trigonal La2GeCl2 in P-3m1, No. 164 by GGA-PBE -> total magnetic moment per formula unit 0.00 μB
orthorhombic TaTe5 in Cmcm, No. 63 by vdW-DF-cx -> total magnetic moment per formula unit 0.00 μB